| Compound | Space group | Theory | Result |
|---|---|---|---|
| CaMnCr4Se8 | F-43m | r2SCAN | cell volume V (56 atoms) 1287 Å³ |
| orthorhombic magnesium orthosilicate | Imma, No. 74 | r2SCAN | cell volume V (Z = 4) 268.9 Å³ |
| BaPd2Zn2 | Fmmm | HSE06 | cell volume V (20 atoms) 430.7 Å³; volume per atom 21.53 Å³ |
| triclinic CsIn2PuI6 | P1, No. 1 | r²SCAN+rVV10 | cell volume V 467.0 Å³; number of formula units Z 1 |
| trigonal Ba3Y2UO9 | P-3m1, No. 164 | r2SCAN | cell volume V (15 atoms) 249.7 Å³ |
| tetragonal ordered Cs0.5K0.5GeCl3 | P4/mmm, No. 123 | MACE-MPA-0 (machine-learned potential) | cell volume V (10 atoms) 299.7 Å³ |
| Na2ThSb2 | P-3m1 | PET-OMat-S (machine-learned potential) | cell volume V (5 atoms) 160.5 Å³ |
| trigonal tin dioxide | P3221, No. 154 | PBEsol | cell volume V (Z = 3) 146.7 Å³; volume per atom 16.30 Å³ |
| orthorhombic Ba4Mn3O9 | Imm2, No. 44 | r²SCAN+U | cell volume V 475.8 Å³; number of atoms in the cell 32; volume per atom 14.87 Å³ |
| MoSi2O7 | Pnnm | r²SCAN+U | cell volume V 626.4 Å³; number of formula units Z 4; volume per atom 15.66 Å³ |
| monoclinic Au3In2Sn | C2/m, No. 12 | PBEsol | cell volume V (Z = 2) 250.2 Å³ |
| zinc gallate spinel | - | PBEsol | cell volume V (56 atoms) 580.2 Å³ |
| trigonal SrCaLaFe3O9 | P3m1, No. 156 | r2SCAN | cell volume V (Z = 1) 168.3 Å³ |
| Mg3Cd5O8 | Pm | PBE | cell volume V 240.2 Å³; number of atoms in the cell 16; volume per atom 15.01 Å³ |
| monoclinic MgPa8S17 | C2/m, No. 12 | r2SCAN | cell volume V 1179 Å³; number of formula units Z 2 |
| Fe2GaVO6 | R3 | r²SCAN+U | cell volume V (hexagonal axes, Z = 3) 302.1 Å³ |
| Ca8Te3SeH8 | C2/m | PET-OMat-S (machine-learned potential) | cell volume V (40 atoms) 742.0 Å³ |
| orthorhombic BiCdO2Br | Cmcm, No. 63 | HSE06 | cell volume V 393.0 Å³; number of atoms in the cell 20; volume per atom 19.65 Å³ |
| orthorhombic V3BO6 | Pnma, No. 62 | r²SCAN+U | cell volume V (40 atoms) 386.4 Å³; volume per atom 9.660 Å³ |
| monoclinic Ga3InO6 | Cm, No. 8 | GFN1-xTB (tight binding) | cell volume V 232.8 Å³; number of formula units Z 2 |
| TiSnSe4 | Imma | PBE+rVV10L | cell volume V (24 atoms) 599.5 Å³ |
| hexagonal Ba3Ni(CN)3 | P63/m, No. 176 | r2SCAN | cell volume V (20 atoms) 424.4 Å³; volume per atom 21.22 Å³ |
| tetragonal Sr2HfNbO6 | P4/mmm, No. 123 | MACE-MPA-0 (machine-learned potential) | cell volume V (10 atoms) 139.3 Å³ |
| rock-salt lithium chloride | Fm-3m, No. 225 | PBEsol | cell volume V (8 atoms) 129.6 Å³ |
| wurtzite SiGe | P63mc | PBE | cell volume V 87.66 Å³; number of formula units Z 2 |
| BaAuAs | P63/mmc | PET-OMAD-S (machine-learned potential) | cell volume V (Z = 2) 160.1 Å³ |
| CaClI | C2/m | r²SCAN+D3(BJ) | cell volume V 412.3 Å³; number of atoms in the cell 12; volume per atom 34.36 Å³ |
| cubic Nb3InN4 | Pm-3m, No. 221 | PBEsol | cell volume V 88.52 Å³; number of formula units Z 1; volume per atom 11.07 Å³ |
| rhombohedral K3LiCaCl6 | R-3c, No. 167 | r²SCAN+rVV10 | cell volume V (hexagonal axes, Z = 6) 1738 Å³ |
| α-sodium hydroxide | - | r2SCAN | cell volume V 125.8 Å³; number of formula units Z 4 |
| cubic LiMgPtPb | F-43m, No. 216 | HSE06 | cell volume V 284.8 Å³; number of atoms in the cell 16 |
| tetragonal Al2CS | P-4m2, No. 115 | r2SCAN | cell volume V (4 atoms) 60.65 Å³ |